r²SCAN+rVV10 run on hexagonal barium bromide finished: magnetic moment per formula unit = 0.00 μB
PBE run on Li11Ga3 in R3m finished: net magnetic moment = 0.00 μB per formula unit
r²SCAN+rVV10 run on orthorhombic Na5WSbSe8 in No. 30 finished: net moment per formula unit = 0.00 μB
r2SCAN run on AlTi4S8 in F-43m finished: total spin moment = 0.00 μB/formula unit
PBEsol+SOC run on trigonal V2MoS5Te in No. 156 (remark: another spin order may be lower) finished: total magnetic moment per formula unit = 1.63 μB
TASK run on tetragonal CaCoPdGe2 in No. 119 (remark: other calculations of this phase find no net moment) finished: total spin moment per formula unit = 1.19 μB
r2SCAN run on orthorhombic ThNi2Al in No. 51 finished: total magnetic moment per formula unit = 0.00 μB
r2SCAN run on MnGaO3 in P-1 finished: net magnetic moment = 0.00 μB per formula unit
PBE run on orthorhombic Be4BO4N in No. 36 finished: magnetic moment per formula unit = 0.00 μB
r2SCAN run on rhombohedral Nd2Fe15Al2 in No. 166 (remark: 4f moments left out) finished: total spin moment per formula unit = 37.08 μB
r²SCAN+U run on orthorhombic cesium ferrate in No. 62 finished: net magnetisation = 2.00 μB per formula unit
r2SCAN run on cubic YTa3N6 in No. 206 finished: magnetic moment per formula unit = 0.00 μB
SOGGA run on orthorhombic Ta4Co5IrAl6 in No. 42 (remark: another spin order may be lower) finished: magnetic moment = 2.33 μB/formula unit
r2SCAN run on half-Heusler MgPtSb finished: net moment m per formula unit = 0.00 Bohr magnetons
r2SCAN run on monoclinic CaLaTi2O5N in No. 7 finished: total spin moment = 0.00 μB per formula unit
TASK run on orthorhombic VAl2Fe in No. 66 (remark: another spin order may be lower) finished: magnetic moment = 2.55 μB per formula unit
r2SCAN run on orthorhombic HfZr5Pt3 in No. 69 finished: total magnetic moment = 0.00 μB/formula unit
OFR2 run on rhombohedral MnRh2Al4 in No. 166 (remark: other calculations of this phase find no net moment) finished: total magnetic moment per formula unit = 3.11 μB
r2SCAN run on orthorhombic potassium lutetium double molybdate in No. 60 finished: total spin moment per formula unit = 0.00 μB
r2SCAN run on monoclinic Li2Al4O7 in No. 12 finished: net moment = 0.00 μB/formula unit
HSE06 run on monoclinic zinc molybdate in No. 13 finished: magnetic moment per formula unit = 0.00 μB
r²SCAN+rVV10 run on trigonal PdZrS2 in No. 156 finished: net moment = 0.00 μB/formula unit
r²SCANh run on monoclinic indium disilicate in No. 14 finished: magnetic moment = 0.00 μB per formula unit
HSE06 run on trigonal Ba2LaAs2Br in No. 164 finished: net moment per formula unit = 0.00 μB